A Ni-for-Mg substitution in wurtzite MgTe was studied in r2SCAN+rVV10 with HSE06 band edges, where its zero-phonon line for hole capture in charge state -1 equals 2.01 eV, its relaxation energy for hole capture in charge state -1 equals 0.20 eV, its avg. phonon energy (h⁺ capture at q = -1) equals 30 meV, its lower bound on the electron–phonon coupling strength (Huang–Rhys S) for hole capture at defect charge -1 equals 6.7, its classical hole capture barrier from the configuration coordinate diagram (initial charge -1) equals 4.12 eV and its vertical emission energy for radiative hole capture by the -1 state equals 1.81 eV. Within hybrid DFT (HSE06), interstitial Ni in 4H-SiC (P63mc) (remark: further charges may be stable) is found to have a no-phonon line energy for electron trapping by the defect in charge state +1 of 2.47 eV, a Franck–Condon relaxation energy on electron trapping by the +1 charge state of 0.39 eV, a ⟨ħω⟩ (e⁻ capture, initial q = +1) of 92 meV, a lower limit on the Huang–Rhys factor for electron capture by a center of charge +1 of 4.2, a classical barrier height Eb for radiationless electron capture at defect charge +1 of 2.82 eV and an emission maximum assuming radiative electron capture by a center of charge +1 of 2.09 eV. An As-for-O substitution in orthorhombic ZrO2 (Pca21) (position 4a, x/a = 0.13, y/b = 0.43, z/c = 0.36) was studied in r2SCAN with HSE06 band edges (remark: further charges may be stable), where its zero-phonon line for hole capture in charge state -1 equals 3.24 eV, its relaxation energy for hole capture in charge state -1 equals 0.81 eV, its avg. phonon energy (h⁺ capture at q = -1) equals 58 meV, its lower bound on the electron–phonon coupling strength (Huang–Rhys S) for hole capture at defect charge -1 equals 14.0, its classical hole capture barrier from the configuration coordinate diagram (initial charge -1) equals 1.81 eV and its vertical emission energy for radiative hole capture by the -1 state equals 2.42 eV. Interstitial Te in Ga2TeSe2 (I41md) was studied in r2SCAN+rVV10 with HSE06 band edges (remark: further charges may be stable), where its no-phonon line energy for electron trapping by the defect in charge state +2 equals 2.00 eV, its Franck–Condon relaxation energy on electron trapping by the +2 charge state equals 0.75 eV, its ⟨ħω⟩ (e⁻ capture, initial q = +2) equals 12 meV, its lower limit on the Huang–Rhys factor for electron capture by a center of charge +2 equals 61.3, its classical barrier height Eb for radiationless electron capture at defect charge +2 equals 0.52 eV and its emission maximum assuming radiative electron capture by a center of charge +2 equals 1.25 eV. An O interstitial in monoclinic Y2ZnO4 (C2/m) was studied in r2SCAN with HSE06 band edges, where its no-phonon line energy for electron trapping by the defect in charge state -1 equals 3.11 eV, its Franck–Condon relaxation energy on electron trapping by the -1 charge state equals 1.28 eV, its ⟨ħω⟩ (e⁻ capture, initial q = -1) equals 44 meV, its lower limit on the Huang–Rhys factor for electron capture by a center of charge -1 equals 29.2, its classical barrier height Eb for radiationless electron capture at defect charge -1 equals 0.66 eV and its emission maximum assuming radiative electron capture by a center of charge -1 equals 1.84 eV. Within r2SCAN with HSE06 band edges, a N-for-O substitution in scheelite LuNbO4 (remark: further charges may be stable) is found to have a no-phonon line energy for electron trapping by the defect in charge state 0 of 3.51 eV, a Franck–Condon relaxation energy on electron trapping by the 0 charge state of 1.19 eV, a ⟨ħω⟩ (e⁻ capture, initial q = 0) of 59 meV, a lower limit on the Huang–Rhys factor for electron capture by a center of charge 0 of 20.3, a classical barrier height Eb for radiationless electron capture at defect charge 0 of 1.14 eV and an emission maximum assuming radiative electron capture by a center of charge 0 of 2.33 eV. A Ni-for-Cu substitution in monoclinic Cu3In2GaSe6 (C2) (Wyckoff position 4c at (0.17, 0.5, 0.33)) was studied in r2SCAN with HSE06 band edges, where its zero-phonon line for hole capture in charge state 0 equals 0.66 eV, its relaxation energy for hole capture in charge state 0 equals 0.08 eV, its vertical emission energy for radiative hole capture by the 0 state equals 0.58 eV and its emission FWHM at room temperature for hole capture in charge state 0 equals 0.15 eV. Within r2SCAN with HSE06 band edges, the Ba vacancy in cubic NaBa4Sb3O12 (Im-3m) is found to have a no-phonon line energy for electron trapping by the defect in charge state -1 of 2.61 eV, a Franck–Condon relaxation energy on electron trapping by the -1 charge state of 1.03 eV, a ⟨ħω⟩ (e⁻ capture, initial q = -1) of 56 meV, a lower limit on the Huang–Rhys factor for electron capture by a center of charge -1 of 18.4, a classical barrier height Eb for radiationless electron capture at defect charge -1 of 0.61 eV and an emission maximum assuming radiative electron capture by a center of charge -1 of 1.58 eV. A Zr-for-Y substitution in M-YTaO4 (C2/c) was studied in r2SCAN with HSE06 band edges, where its zero-phonon line for hole capture in charge state 0 equals 4.72 eV, its relaxation energy for hole capture in charge state 0 equals 0.80 eV, its avg. phonon energy (h⁺ capture at q = 0) equals 72 meV, its lower bound on the electron–phonon coupling strength (Huang–Rhys S) for hole capture at defect charge 0 equals 11.2, its classical hole capture barrier from the configuration coordinate diagram (initial charge 0) equals 4.77 eV and its vertical emission energy for radiative hole capture by the 0 state equals 3.92 eV. A F-for-S substitution in triclinic ordered AgCd0.5Zn1.5GaS4 (P1) (position 1a, x/a = 0.85, y/b = 0.82, z/c = 0.74) was studied in r2SCAN with HSE06 band edges, where its zero-phonon line for hole capture in charge state -1 equals 1.73 eV, its relaxation energy for hole capture in charge state -1 equals 0.51 eV, its avg. phonon energy (h⁺ capture at q = -1) equals 27 meV, its lower bound on the electron–phonon coupling strength (Huang–Rhys S) for hole capture at defect charge -1 equals 18.6, its classical hole capture barrier from the configuration coordinate diagram (initial charge -1) equals 0.74 eV and its vertical emission energy for radiative hole capture by the -1 state equals 1.23 eV. An Al antisite on the Ge site in monoclinic AgAlGe2O6 (C2/c) was studied in r2SCAN with HSE06 band edges (remark: further charges may be stable), where its no-phonon line energy for electron trapping by the defect in charge state 0 equals 1.84 eV, its Franck–Condon relaxation energy on electron trapping by the 0 charge state equals 1.01 eV, its ⟨ħω⟩ (e⁻ capture, initial q = 0) equals 63 meV, its lower limit on the Huang–Rhys factor for electron capture by a center of charge 0 equals 16.2 and its emission maximum assuming radiative electron capture by a center of charge 0 equals 0.83 eV. Fe on Zn's site in HgZn2Te3 (Cc) (site 4a at 0.0 0.42 0.0) was studied in r2SCAN+rVV10 with HSE06 band edges (remark: further charges may be stable), where its no-phonon line energy for electron trapping by the defect in charge state +1 equals 1.13 eV, its Franck–Condon relaxation energy on electron trapping by the +1 charge state equals 0.11 eV, its emission maximum assuming radiative electron capture by a center of charge +1 equals 1.02 eV and its PL FWHM (300 K, electron capture, initial charge +1) equals 0.17 eV. H in an interstitial position in orthorhombic BaTi2O5 (Pnma) was studied in r2SCAN with HSE06 band edges, where its zero-phonon line for hole capture in charge state 0 equals 3.77 eV, its relaxation energy for hole capture in charge state 0 equals 0.77 eV, its avg. phonon energy (h⁺ capture at q = 0) equals 86 meV, its lower bound on the electron–phonon coupling strength (Huang–Rhys S) for hole capture at defect charge 0 equals 9.0, its classical hole capture barrier from the configuration coordinate diagram (initial charge 0) equals 2.92 eV and its vertical emission energy for radiative hole capture by the 0 state equals 3.00 eV. A Ga interstitial in orthorhombic BaGaF5 (P212121) was studied in r2SCAN with HSE06 band edges (remark: further charges may be stable), where its zero-phonon line for hole capture in charge state +2 equals 4.63 eV, its relaxation energy for hole capture in charge state +2 equals 2.56 eV, its vertical emission energy for radiative hole capture by the +2 state equals 2.07 eV and its emission FWHM at room temperature for hole capture in charge state +2 equals 0.95 eV. Within r2SCAN with HSE06 band edges, a Tm-for-Pt substitution in orthorhombic PtF4 (Fdd2) (remark: further charges may be stable) is found to have a no-phonon line energy for electron trapping by the defect in charge state 0 of 1.99 eV, a Franck–Condon relaxation energy on electron trapping by the 0 charge state of 0.82 eV, a ⟨ħω⟩ (e⁻ capture, initial q = 0) of 33 meV, a lower limit on the Huang–Rhys factor for electron capture by a center of charge 0 of 25.0, a classical barrier height Eb for radiationless electron capture at defect charge 0 of 0.41 eV and an emission maximum assuming radiative electron capture by a center of charge 0 of 1.16 eV. Within r2SCAN with HSE06 band edges, a Ge-for-B substitution in orthorhombic SnB4O7 (Pmn21) (4b site (0.12, 0.67, 0.45)) (remark: further charges may be stable) is found to have a zero-phonon line for hole capture in charge state -1 of 2.58 eV, a relaxation energy for hole capture in charge state -1 of 0.94 eV, an avg. phonon energy (h⁺ capture at q = -1) of 87 meV, a lower bound on the electron–phonon coupling strength (Huang–Rhys S) for hole capture at defect charge -1 of 10.7, a classical hole capture barrier from the configuration coordinate diagram (initial charge -1) of 0.72 eV and a vertical emission energy for radiative hole capture by the -1 state of 1.64 eV. Bi on I's site in Sr4BiI5 (C2/m) (site 2c at 0 0 0.5) was studied in r2SCAN+rVV10 with HSE06 band edges, where its no-phonon line energy for electron trapping by the defect in charge state 0 equals 1.38 eV, its Franck–Condon relaxation energy on electron trapping by the 0 charge state equals 0.42 eV, its ⟨ħω⟩ (e⁻ capture, initial q = 0) equals 12 meV, its lower limit on the Huang–Rhys factor for electron capture by a center of charge 0 equals 35.6, its classical barrier height Eb for radiationless electron capture at defect charge 0 equals 0.55 eV and its emission maximum assuming radiative electron capture by a center of charge 0 equals 0.96 eV. The Zn vacancy in orthorhombic ZnBe2S3 (Fdd2) was studied in r2SCAN with HSE06 band edges (remark: further charges may be stable), where its no-phonon line energy for electron trapping by the defect in charge state -1 equals 2.50 eV, its Franck–Condon relaxation energy on electron trapping by the -1 charge state equals 0.38 eV, its ⟨ħω⟩ (e⁻ capture, initial q = -1) equals 54 meV, its lower limit on the Huang–Rhys factor for electron capture by a center of charge -1 equals 7.1, its classical barrier height Eb for radiationless electron capture at defect charge -1 equals 2.91 eV and its emission maximum assuming radiative electron capture by a center of charge -1 equals 2.12 eV. Interstitial O in Li3BO3 (P21/c) was studied in r2SCAN with HSE06 band edges (remark: further charges may be stable), where its no-phonon line energy for electron trapping by the defect in charge state 0 equals 4.02 eV and its Franck–Condon relaxation energy on electron trapping by the 0 charge state equals 4.66 eV. Within r2SCAN with HSE06 band edges, a Li interstitial in trigonal Li2HfF6 (P-31m) is found to have a zero-phonon line for hole capture in charge state 0 of 9.02 eV, a relaxation energy for hole capture in charge state 0 of 0.97 eV, an avg. phonon energy (h⁺ capture at q = 0) of 66 meV, a lower bound on the electron–phonon coupling strength (Huang–Rhys S) for hole capture at defect charge 0 of 14.7, a classical hole capture barrier from the configuration coordinate diagram (initial charge 0) of 16.67 eV and a vertical emission energy for radiative hole capture by the 0 state of 8.04 eV. Within r2SCAN with HSE06 band edges, an Er-for-Ga substitution in monoclinic ordered Ga0.125Al0.875N (Cm) is found to have a no-phonon line energy for electron trapping by the defect in charge state +1 of 4.81 eV, a Franck–Condon relaxation energy on electron trapping by the +1 charge state of 0.62 eV, a ⟨ħω⟩ (e⁻ capture, initial q = +1) of 70 meV, a lower limit on the Huang–Rhys factor for electron capture by a center of charge +1 of 8.9, a classical barrier height Eb for radiationless electron capture at defect charge +1 of 7.04 eV and an emission maximum assuming radiative electron capture by a center of charge +1 of 4.19 eV. A Mg-for-Li substitution in tetragonal NaLi2CuBr4 (I-42m) was studied in r2SCAN+rVV10 with HSE06 band edges, where its zero-phonon line for hole capture in charge state 0 equals 3.12 eV, its relaxation energy for hole capture in charge state 0 equals 1.79 eV, its avg. phonon energy (h⁺ capture at q = 0) equals 18 meV, its lower bound on the electron–phonon coupling strength (Huang–Rhys S) for hole capture at defect charge 0 equals 99.9, its classical hole capture barrier from the configuration coordinate diagram (initial charge 0) equals 0.25 eV and its vertical emission energy for radiative hole capture by the 0 state equals 1.33 eV. Within r2SCAN with HSE06 band edges, a Si-for-As substitution in monoclinic HfAs2O7 (P21/c) (reduced coordinates (0.28, 0.69, 0.57), position 4e) (remark: further charges may be stable) is found to have a no-phonon line energy for electron trapping by the defect in charge state 0 of 4.24 eV, a Franck–Condon relaxation energy on electron trapping by the 0 charge state of 1.60 eV, a ⟨ħω⟩ (e⁻ capture, initial q = 0) of 66 meV, a lower limit on the Huang–Rhys factor for electron capture by a center of charge 0 of 24.4, a classical barrier height Eb for radiationless electron capture at defect charge 0 of 1.08 eV and an emission maximum assuming radiative electron capture by a center of charge 0 of 2.63 eV. Within r2SCAN with HSE06 band edges, N on O's site in LuYO2(O2) (Cm) (site 2a at 0.59 0 0.78) (remark: further charges may be stable) is found to have a no-phonon line energy for electron trapping by the defect in charge state 0 of 3.20 eV, a Franck–Condon relaxation energy on electron trapping by the 0 charge state of 1.10 eV, a ⟨ħω⟩ (e⁻ capture, initial q = 0) of 81 meV, a lower limit on the Huang–Rhys factor for electron capture by a center of charge 0 of 13.6, a classical barrier height Eb for radiationless electron capture at defect charge 0 of 1.00 eV and an emission maximum assuming radiative electron capture by a center of charge 0 of 2.10 eV.